Simulation summary

According to PBEsol, at 300 K with vibrations, CoNiSi4 [R-3m] has a vibrationally corrected PBEsol equilibrium volume at 300 K of 12.78 Å3/atom.